Task: estimate the HSE06+D3 result for monoclinic HfZrS<sub>4</sub> (hafnium zirconium sulfide) (P2/m) (under uniaxial strain of -2% in the [010] direction).
Answer: lattice constant a 6.325 Å, lattice constant b 3.567 Å, lattice constant c 12.36 Å, density 4.806 g/cm³, mean distance to the nearest neighbour 2.530 Å and shortest distance from Zr to its first shell of neighbours 2.541 Å

Q: What does r2SCAN+D3(BJ) give for trigonal Sn<sub>3</sub>Hf<sub>2</sub>S<sub>4</sub>Se<sub>6</sub> (P3m1) (ε<sub>biax</sub> = -0.75% in the (0001) plane)?
A: The lattice constant a is 3.707 Å, the lattice constant c is 30.66 Å, the density is 5.988 g/cm³, the mean distance to the nearest neighbour is 2.624 Å, the shortest distance from Hf to its first shell of neighbours is 2.554 Å and the longest distance from Hf to its first shell of neighbours is 2.654 Å.

Q: What does r2SCAN meta-GGA give for tetragonal SrCaCo<sub>4</sub>N<sub>4</sub> (strontium calcium cobalt nitride) (I422)?
A: The lattice constant a is 5.983 Å, the lattice constant c is 8.042 Å, the density is 4.839 g/cm³ and the mean distance to the nearest neighbour is 1.979 Å.

Task: estimate the revTPSS result for PbFCl-type LaOCl.
Answer: lattice constant a 4.113 Å and lattice constant c 6.898 Å
Measurements on it find a = 4.12, c = 6.882 Å (298 K, X-ray powder diffraction).